First-principles data

At the r2SCAN+rVV10 with HSE06 band edges level, InSe monolayer contacted by TiC(100) (remark: this method failed a lab check: a barrier's change between two contacts, against spectra) shows an E<sub>c</sub> − E<sub>F</sub> at the interface of 0.510 eV and an E<sub>F</sub> − E<sub>v</sub> at the interface of 1.90 eV.
According to r2SCAN with spin–orbit coupling, holes in antiperovskite Mg<sub>3</sub>BiN (remark: The undoped crystal's own electrons and holes change the coefficient by 10 μV/K or more up to 10¹⁸ per cm³ at 900 K, and the second set's often at heavier doping and lower temperature too. Those values hang on the gap, and on giving electrons and holes the same relaxation time. r2SCAN usually makes a gap too narrow. HSE06 gives these bands a gap of 0.80 eV) has a maximum S²σ/τ at 300 K of 4.7 ×10¹⁰ W/(m K² s), a maximum S²σ/τ at 600 K of 12 ×10¹⁰ W/(m K² s) and a maximum S²σ/τ at 900 K of 25 ×10¹⁰ W/(m K² s).
At the r2SCAN meta-GGA level, CoPd<sub>3</sub>Se<sub>4</sub> in P4<sub>2</sub>/m shows a mean atomic volume of 19.5 Å³/atom.
At the r2SCAN+rVV10 level, La<sub>3</sub>BiPN in P2<sub>1</sub>/m shows an E<sub>form</sub> of -1.51 eV/atom.
At the r2SCAN+rVV10 shifted to the HSE06 gap level, Rb2ZnTiS4 (rubidium zinc titanium sulfide) in Fddd shows a refractive index n along [100] at λ = 589 nm of 2.25, a refractive index n<sub>b</sub> at 589 nm of 2.13 and a refractive index for 589 nm light polarised parallel to the c-axis of 2.09.
According to DFT (PBEsol), RhIr<sub>4</sub>Al<sub>5</sub> in P4/mmm has a D(E) averaged from about 0.2 eV below to about 0.2 eV above E<sub>F</sub> of 0.219 states/eV per atom, a Voigt–Reuss–Hill shear modulus of 118.9 GPa, a Hill-averaged Young's modulus of 306.1 GPa, a second-order elastic constant C<sub>11</sub> of 375.5 GPa, a second-order elastic constant C<sub>12</sub> of 165.9 GPa and a second-order elastic constant C<sub>13</sub> of 178.0 GPa.
According to r2SCAN+rVV10, the (1 0 0) surface of In<sub>2</sub>Se<sub>3</sub> in Cc (remark: perhaps lowered by a distortion) has a surface energy σ of 0.47 J m⁻².
According to r2SCAN meta-GGA, MgGaAl<sub>14</sub> in Amm2 has a bulk modulus of 82 GPa.
According to r2SCAN meta-GGA, Hf<sub>3</sub>As<sub>2</sub> in Pnma has a mean Bader basin volume V<sub>Bader</sub> of Hf of 16.3 Å³ and a mean Bader basin volume V<sub>Bader</sub> of As of 24.0 Å³.
According to PET-OMat-S (machine-learned potential), CaAuSb in P63mc has a wavenumber of the lowest-lying optical phonon at the Brillouin zone centre (negative if imaginary) of 41.23 cm^-1.
At the r2SCAN shifted to the HSE06 gap level, Cu6PS5Br in R3c shows a calculated energy difference ΔE (absorption onset minus band gap) of 0.66 eV, an absorption threshold for vertical transitions at α = 10 μm⁻¹ of 3.23 eV, a direct absorption coefficient at 589 nm of 0.11 per μm and an ideal solar cell efficiency for a 0.5 μm thick absorber with direct absorption only of 10.7 %.
At the r2SCAN+rVV10 level, Pr<sub>2</sub>BC in C2/m shows a minimum boron–carbon bond distance d<sub>min</sub> of 1.49 Å and a minimum praseodymium–carbon bond distance d<sub>min</sub> of 2.48 Å.
At the r2SCAN meta-GGA level, Rb<sub>3</sub>K<sub>2</sub>AuSb<sub>2</sub> in R-3m shows a crystal density of 4.150 g/cm^3, an average nearest-neighbor distance of 3.275 Å, an a-axis lattice constant of 6.075 Å, a lattice constant c of 29.10 Å and an average Au-site bond length (2 nearest neighbors) of 2.663 Å.
At the r2SCAN meta-GGA level, Be2PN3 in Cmc21 shows a rigidity modulus of 195 GPa and a Young's modulus of 456 GPa.
According to r2SCAN+rVV10, C2H6Cl4STe in P21/c has a conduction-band effective mass along c of 0.49 m_0, an electron effective mass along b of 1.2 m_0 and a m<sub>e</sub>* (⊥ bc) of 7.5 m_0.
At the HSE06 with spin–orbit coupling level, electrons in cubic SiAs<sub>2</sub> shows a maximum S²σ/τ at 900 K of 0.048 ×10¹⁰ W/(m K² s).